{"formula": "β-Ga2O3", "sg": "C2/m", "xc": "r2SCAN meta-GGA", "electronic part of the relative permittivity at the r²SCAN level": 3.77, "observed": "electronic permittivity 3.53 (β)"}
{"formula": "orthorhombic Cs2AgNbTe4", "sg": "Fddd", "xc": "r²SCAN+rVV10", "net spin moment [Bohr magnetons per atom]": 0.0}
{"formula": "hexagonal YAlO3", "xc": "r2SCAN meta-GGA", "net spin moment [Bohr magnetons per atom]": 0.0}
{"formula": "cubic Cs2CdPdCl6", "sg": "Fm-3m", "xc": "r²SCAN+rVV10", "energy relative to competing phases [meV/atom]": 30}
{"formula": "cubic CsGeBr3", "sg": "Pm-3m", "xc": "GW (G₀W₀@PBE)", "calculated bandgap [eV]": 0.9}
{"formula": "hexagonal Fe3Sc3Ga2Se12", "sg": "P63", "xc": "r2SCAN meta-GGA", "calculated density [g cm⁻³]": 4.62, "cohesive energy [eV/atom]": 4.08, "density of states at the Fermi level [per eV per atom]": 0.326}
{"formula": "orthorhombic AgGaS2", "sg": "Pmc21", "xc": "HSE06 hybrid DFT", "formation enthalpy [eV/atom]": -0.6, "observed": "AgGaS2 (I-42d): formation enthalpy -302.8 kJ/mol (298 K, EMF)"}
{"formula": "hexagonal LiSrP", "sg": "P-62m", "xc": "DFT (PBE)", "calculated density [g cm⁻³]": 3.09, "energy relative to competing phases [meV/atom]": 29, "cohesive energy [eV/atom]": 3.21}
{"formula": "MgBi", "sg": "P-6m2", "case": "-1% biaxial strain in the (0001) plane", "xc": "DFT-LDA", "calculated bandgap [eV]": 0.0}
{"formula": "triclinic (H3P2O2Cl3)(HCl)2", "sg": "P1", "xc": "r²SCAN+D3", "calculated density [g cm⁻³]": 1.76}
{"formula": "tetragonal TlAlS2", "sg": "I4/mcm", "xc": "r²SCAN+rVV10", "weight loss as sulfur in the first decomposition step [%]": 3.1}
{"formula": "orthorhombic Na3AgO2", "sg": "Ibam", "xc": "r2SCAN meta-GGA", "calculated density [g cm⁻³]": 4.03, "energy relative to competing phases [meV/atom]": -32}
{"formula": "rhombohedral Ru5Pt", "sg": "R32", "xc": "DFT (PBEsol)", "ρλ figure of merit for basal-plane transport [10⁻¹⁶ Ω m²]": 9.114, "product of resistivity and electron mean free path along the c direction [10⁻¹⁶ Ω m²]": 5.466, "isotropic Poisson ratio (VRH)": 0.270, "longitudinal sound speed in the polycrystalline material [km s⁻¹]": 6.408, "shear sound speed (polycrystalline) [km s⁻¹]": 3.595, "θD^el [K]": 499.4}
{"formula": "trigonal CsPbBiS3", "sg": "P3m1", "xc": "r2SCAN meta-GGA", "remark": "without LO-TO splitting", "top zone-centre optical mode [cm^-1]": 254}
{"formula": "trigonal Al3AsO6", "sg": "P-3", "xc": "r²SCAN+rVV10", "bulk elastic modulus [GPa]": 81}
{"formula": "hexagonal LaAuSn", "sg": "P-62m", "case": "ISPIN = 1", "xc": "r2SCAN meta-GGA", "rigidity modulus [GPa]": 26, "Young's modulus (Y) [GPa]": 70}
{"formula": "Ba in 25 nm of Ga26In10N36", "xc": "VASP (PBE+U)", "defect level above the VBM [eV]": 1.030, "capture barrier for electrons [eV]": 0.324, "decimal logarithm of the non-radiative Shockley–Read–Hall lifetime [s]": -5.82, "IQE at J = 1000 A/cm² [%]": 62.8}
{"formula": "monoclinic MnFeO3", "sg": "Cc", "xc": "r²SCAN+U", "highest magnetic moment on any atom [μ_B]": 3.87, "μ_0M_s [T]": 0.00, "energetic preference for ferromagnetism over the lowest-lying alternative ordering [meV per magnetic atom]": -136}
{"formula": "tetragonal Ni5Be4P", "sg": "P4/m", "xc": "r2SCAN meta-GGA", "mean atomic volume [A^3/atom]": 9}
{"formula": "trigonal SrSn2P2", "sg": "P-3m1", "xc": "HSE06 hybrid DFT", "mean atomic volume [A^3/atom]": 28}
{"formula": "La6ZnC3", "sg": "R-3", "xc": "r2SCAN meta-GGA", "calculated density [g cm⁻³]": 5.61, "cohesive energy [eV/atom]": 4.96}
{"formula": "Mn2FeCl6", "sg": "P21212", "xc": "r²SCAN+U+rVV10", "mean atomic volume [A^3/atom]": 22}
{"formula": "orthorhombic Cd4Fe6O13", "sg": "Fmm2", "xc": "PBE+U", "lattice parameter along the a axis [Å]": 12.82, "unit-cell edge length b [Å]": 12.85, "c-axis length [Å]": 9.049}
{"formula": "Tl2BaHgSe4", "sg": "I222", "xc": "r²SCAN+rVV10", "bulk elastic modulus [GPa]": 39}
{"formula": "cubic MgIrIn2", "sg": "Fm-3m", "xc": "r2SCAN meta-GGA", "calculated density [g cm⁻³]": 10.22, "cohesive energy [eV/atom]": 3.55, "density of states at the Fermi level [per eV per atom]": 0.32}
{"formula": "TlAsTe2", "sg": "Fd-3m", "xc": "r²SCAN+rVV10", "formation enthalpy [eV/atom]": -0.1}
{"formula": "trigonal GaBP2", "sg": "P3m1", "xc": "DFT-LDA", "G_Hill [GPa]": 86.04, "E_VRH [GPa]": 207.1, "C11 [GPa]": 228.4, "C12 [GPa]": 54.03, "C13 [GPa]": 41.82}
{"formula": "rhombohedral VCl3", "sg": "R-3", "case": "isolated sheet, 2-layer", "xc": "PBE+D3(BJ)", "cleavage energy [J/m^2]": 0.2}
{"formula": "orthorhombic CsPrCdTe3", "sg": "Cmcm", "xc": "DFT (PBE)", "calculated density [g cm⁻³]": 5.17, "energy relative to competing phases [meV/atom]": -16, "observed": "density 5.515 g/cm³ (orthorhombic, calculated from X-ray cell)"}
{"formula": "trigonal MoSeTe", "sg": "P-3m1", "case": "(0001) biaxial strain, ε = -3.6%", "xc": "DFT-LDA", "calculated direct band gap [eV]": 1.095}
{"formula": "orthorhombic Na2CoO2", "sg": "Pnma", "xc": "r2SCAN meta-GGA", "calculated density [g cm⁻³]": 3.34, "cohesive energy [eV/atom]": 3.85}
{"formula": "cubic Rb8SnGeS8", "sg": "F-43m", "xc": "RPBE", "calculated direct band gap [eV]": 2.290}